Calculated properties

At the r2SCAN level, Zr2Co3Cu4 (space group Fmmm) shows a quadrupole coupling size (Cu) of 17.2 MHz and a highest NQR line (Cu) of 9.37 MHz. At the r2SCAN+rVV10 level, K2MgPa2Se6 (space group C2/m) shows a quadrupole coupling size (Mg) of 1.77 MHz and a highest NQR line (Mg) of 0.529 MHz. According to r2SCAN, AuGaO2 (space group P6_3/mmc) has a quadrupole coupling size (O) of 2.67 MHz and a highest NQR line (O) of 0.800 MHz. According to r2SCAN, LaRh4Cu (space group P-6m2) has a quadrupole coupling size (Cu) of 17.7 MHz and a highest NQR line (Cu) of 8.83 MHz. According to r2SCAN, Sc3CoAl (space group C2/m) has a quadrupole coupling size (Al) of 4.79 MHz and a highest NQR line (Al) of 1.35 MHz. According to r2SCAN+U, BaNdCuO2(BO3) (space group P4bm) has a quadrupole coupling size (Cu) of 54.3 MHz, a highest NQR line (Cu) of 27.2 MHz, a field gradient Vzz (B) of 2.76 ×10²¹ V/m², a field gradient's asymmetry (B) of 0.04, a quadrupole coupling size (B) of 2.71 MHz and a highest NQR line (B) of 1.36 MHz. At the r2SCAN+rVV10 level, Sc3In3TiSe8 (space group R-3m) shows a quadrupole coupling size (In) of 65.3 MHz, a highest NQR line (In) of 10.9 MHz, a field gradient Vzz (Ti) of -1.55 ×10²¹ V/m², a field gradient's asymmetry (Ti) of 0.00, a quadrupole coupling size (Ti) of 9.25 MHz and a highest NQR line (Ti) of 1.98 MHz. According to r2SCAN, MgMn2S4 (space group I41/amd) has a quadrupole coupling size (Mn) of 10.8 MHz, a highest NQR line (Mn) of 3.10 MHz, a field gradient Vzz (S) of -3.78 ×10²¹ V/m², a field gradient's asymmetry (S) of 0.14, a quadrupole coupling size (S) of 6.35 MHz and a highest NQR line (S) of 3.18 MHz. According to r2SCAN, LaNiAs2 (space group P4/nmm) has a quadrupole coupling size (Ni) of 7.88 MHz and a highest NQR line (Ni) of 3.94 MHz. According to r2SCAN, LiLa(CO3)2 (space group C2/c) has a quadrupole coupling size (La) of 31.5 MHz, a highest NQR line (La) of 6.43 MHz, a field gradient Vzz (C) of 3.09 ×10²¹ V/m² and a field gradient's asymmetry (C) of 0.07. According to r2SCAN, Sr2Ir3CuSb4 (space group P-4m2) has a quadrupole coupling size (Cu) of 3.09 MHz and a highest NQR line (Cu) of 1.54 MHz. At the r2SCAN level, MgZrPd6 (space group P4/mmm) shows a quadrupole coupling size (Zr) of 2.58 MHz and a highest NQR line (Zr) of 0.775 MHz. At the r2SCAN+U level, Sr2NbWO6 (space group Fm-3m) shows a quadrupole coupling size (Nb) of 3.42 MHz, a highest NQR line (Nb) of 0.569 MHz, a field gradient Vzz (W) of -0.38 ×10²¹ V/m², a field gradient's asymmetry (W) of 0.00, a field gradient Vzz (O) of 1.96 ×10²¹ V/m² and a field gradient's asymmetry (O) of 0.26. At the r2SCAN+rVV10 level, CaScBi (space group P4/nmm) shows a quadrupole coupling size (Sc) of 9.30 MHz, a highest NQR line (Sc) of 1.96 MHz, a field gradient Vzz (Bi) of 10.2 ×10²¹ V/m², a field gradient's asymmetry (Bi) of 0.00, a quadrupole coupling size (Bi) of 104 MHz and a highest NQR line (Bi) of 17.4 MHz. According to r2SCAN, Sr2HfGeO6 (space group P4/mmm) has a quadrupole coupling size (Hf) of 2614 MHz, a highest NQR line (Hf) of 560 MHz, a field gradient Vzz (Ge) of -13.4 ×10²¹ V/m², a field gradient's asymmetry (Ge) of 0.00, a quadrupole coupling size (Ge) of 63.6 MHz and a highest NQR line (Ge) of 10.6 MHz. According to r2SCAN+U, InPu2Br6 (space group P-31m) has a quadrupole coupling size (Br) of 65.6 MHz and a highest NQR line (Br) of 33.7 MHz. According to r2SCAN, bismuth scandium oxide (space group P2_1/c) has a quadrupole coupling size (Sc) of 14.6 MHz and a highest NQR line (Sc) of 3.02 MHz. At the r2SCAN level, Ni2RuCu (space group P4/mmm) shows a quadrupole coupling size (Ru) of 14.4 MHz, a highest NQR line (Ru) of 4.33 MHz, a field gradient Vzz (Cu) of 0.71 ×10²¹ V/m², a field gradient's asymmetry (Cu) of 0.00, a quadrupole coupling size (Cu) of 3.76 MHz and a highest NQR line (Cu) of 1.88 MHz. According to r2SCAN+U, Mg30MnAlO32 (space group P4/mmm) has a quadrupole coupling size (Al) of 11.8 MHz and a highest NQR line (Al) of 3.55 MHz. According to r2SCAN+rVV10, C3H4F3NO (space group P2_1/c) has a quadrupole coupling size (N) of 3.40 MHz and a highest NQR line (N) of 3.04 MHz. At the r2SCAN+U level, NiTiTeO6 (space group P-31c) shows a quadrupole coupling size (Ti) of 18.6 MHz, a highest NQR line (Ti) of 3.99 MHz, a field gradient Vzz (Te) of 2.62 ×10²¹ V/m², a field gradient's asymmetry (Te) of 0.00, a field gradient Vzz (O) of 9.90 ×10²¹ V/m² and a field gradient's asymmetry (O) of 0.71. At the r2SCAN level, SrMnAs2 (space group P4/nmm) shows a quadrupole coupling size (Mn) of 13.6 MHz and a highest NQR line (Mn) of 4.09 MHz. At the r2SCAN level, TiZn3 (space group P6_3/mmc) shows a quadrupole coupling size (Zn) of 12.1 MHz and a highest NQR line (Zn) of 3.47 MHz. At the r2SCAN level, ZrPdAuAl (space group P63mc) shows a quadrupole coupling size (Pd) of 8.57 MHz, a highest NQR line (Pd) of 2.57 MHz, a field gradient Vzz (Al) of 4.05 ×10²¹ V/m², a field gradient's asymmetry (Al) of 0.00, a quadrupole coupling size (Al) of 14.3 MHz and a highest NQR line (Al) of 4.30 MHz. According to r2SCAN, ScAu2Ga (space group P6_3/mmc) has a quadrupole coupling size (Ga) of 42.8 MHz and a highest NQR line (Ga) of 21.4 MHz. According to r2SCAN+U, Cr2TcAsO6 (space group P1) has a quadrupole coupling size (As) of 129 MHz and a highest NQR line (As) of 64.7 MHz. According to r2SCAN, Na3BiSc2Se6 (space group C2/m) has a quadrupole coupling size (Sc) of 0.528 MHz and a highest NQR line (Sc) of 0.107 MHz. At the r2SCAN level, GaPO4·H2O (space group C2/c) shows a quadrupole coupling size (H) of 0.160 MHz, a highest NQR line (H) of 0.123 MHz, a field gradient Vzz (P) of -1.31 ×10²¹ V/m² and a field gradient's asymmetry (P) of 0.78. At the r2SCAN level, RbSrZnF6 (space group Imma) shows a quadrupole coupling size (Sr) of 62.4 MHz, a highest NQR line (Sr) of 10.4 MHz, a field gradient Vzz (Zn) of -8.47 ×10²¹ V/m², a field gradient's asymmetry (Zn) of 0.03, a quadrupole coupling size (Zn) of 25.0 MHz and a highest NQR line (Zn) of 7.50 MHz. At the r2SCAN+U level, Ca2MnO3(PO4) (space group Cm) shows a quadrupole coupling size (Mn) of 19.3 MHz, a highest NQR line (Mn) of 5.63 MHz, a field gradient Vzz (P) of 4.31 ×10²¹ V/m² and a field gradient's asymmetry (P) of 0.13. According to r2SCAN, PdPtCuAg (space group R3m) has a quadrupole coupling size (Cu) of 13.2 MHz, a highest NQR line (Cu) of 6.60 MHz, a field gradient Vzz (Ag) of -3.80 ×10²¹ V/m² and a field gradient's asymmetry (Ag) of 0.00. At the r2SCAN level, V2Ir9Cu (space group P4/mmm) shows a quadrupole coupling size (Cu) of 3.90 MHz and a highest NQR line (Cu) of 1.95 MHz.